Calculated properties

formula	space group	case	theory	remark	result	experiment
IrSbTe	P213	holes	r2SCAN + SOC	The undoped crystal's own electrons and holes change the coefficient by 10 μV/K or more up to 10¹⁸ per cm³ at 900 K, and the second set's often at heavier doping and lower temperature too. Those values hang on the gap, and on giving electrons and holes the same relaxation time. r2SCAN usually makes a gap too narrow. HSE06 gives these bands a gap of 1.22 eV	Seebeck coefficient (1e+18 cm⁻³ doping, 600 K) 676 uV/K; Seebeck coefficient (1e+19 cm⁻³ doping, 600 K) 479 uV/K; Seebeck coefficient (1e+20 cm⁻³ doping, 600 K) 286 uV/K; Seebeck coefficient (1e+21 cm⁻³ doping, 600 K) 116 uV/K	-
orthorhombic ZnScInS4	Imma, no. 74	temp. 300 K	DFT (r2SCAN)	-	cubic anharmonic force as a percentage of the harmonic force at classical thermal displacements 20; four-phonon percentage of the total scattering rate of heat-carrying phonons 8; coherence contribution to lattice thermal conductivity in percent 5	-
half-Heusler YNiSb (1 1 0) surface	-	outermost layer YNiSb, subsurface YNiSb	DFT (r2SCAN)	-	specific surface energy 1.36 J m-2	-
monoclinic zinc hexathiohypodiphosphate	C2/m, no. 12	-	DFT (PBEsol)	-	E_f -0.44 eV per atom	-
Na2Ca2(CO3)3	Amm2	-	DFT (r2SCAN)	-	powder d_eff 0.73 pm/V; maximum second-order NLO coefficient d for co-polarized fundamental and SH waves 1.21 pm/V; Miller δ 0.233 pm/V	-
monoclinic Ag4In2Al	Cm, no. 8	-	DFT (r2SCAN)	-	energy width ΔE of the hyperbolic window 0.00 eV; ⟨ε2^inter⟩ (800–2500 nm) 54	-
orthorhombic K2VF5	Immm, no. 71	-	r2SCAN+U	-	n-type DOS effective mass 37 mₑ; conduction band effective density of states Nc at 300 K 5.7e+21 per cm³; energy of the next same-spin conduction band above the lowest conduction band 1.25 eV; hole DOS mass mdh 38 mₑ; valence-band effective DOS at 300 K 5.8e+21 per cm³; energy separation to the next valence band of the same spin 0.00 eV	-
glassy Al0.6Si0.4O1.504N0.131	-	-	r2SCAN+rVV10	a learned potential made the glass; this method failed its lab check; its conductivities tend to be low	600 K thermal conductivity by the Allen-Feldman (AF) method 1.46 W/mK	-
orthorhombic CsGaGeSe3	Cmcm, no. 63	-	r2SCAN+rVV10	-	average Bader charge of Cs 0.80 e; average Bader charge of Ga 1.02 e; average Bader charge of Ge 0.76 e; average Bader charge of Se -0.86 e	-
tetragonal KInTe2	I4/mcm, no. 140	temp. 300 K	r2SCAN+rVV10	-	v_median of heat carriers along the axis of largest κ 1.3 km/s; median phonon scattering time for heat-carrying modes in the direction of best heat conduction 11 ps	-
rhombohedral TlDySe2	R-3m, no. 166	missing thallium atom, in the growth environment that most promotes this defect	r2SCAN+rVV10 with HSE06 band edges	-	defect formation energy at the valence band maximum (q = 0) 0.22 eV; defect formation energy at the valence band maximum (q = -1) 0.23 eV	-
CuAu-ordered In0.5Ga0.5P	-	uniaxially strained by +0.5% along [001]	DFT (r2SCAN)	-	theoretical minimum direct band gap 1.345 eV	unstrained In0.5Ga0.5P (alloy, F-43m): band gap = 1.9 eV (298 K, direct, random alloy (disordered Ga/In))
trigonal EuMn2O3	P-3m1, no. 164	-	hybrid DFT (HSE06)	-	theoretical bandgap energy 0.99 eV	-
rhombohedral Tb5Dy3N8	R-3m, no. 166	-	DFT (r2SCAN)	-	mean atomic volume 14.8 Å^3/atom	-
tetragonal HfZn2Al	P4/mmm, no. 123	-	DFT (r2SCAN)	-	elastic stiffness constant C11 208 GPa; elastic stiffness constant C12 70.9 GPa; elastic stiffness constant C13 70.7 GPa; elastic stiffness constant C33 196 GPa; elastic stiffness constant C44 87.8 GPa; elastic stiffness constant C66 96.2 GPa	-
orthorhombic Ca2AlSi	Amm2, no. 38	in the unit cell of Ca2GaSi	HISS	-	electronic density of states near the Fermi level (within about 0.2 eV) 0.213 states/eV per atom; mean magnitude of the group velocity on the Fermi surface 5.951 10⁵ m/s	-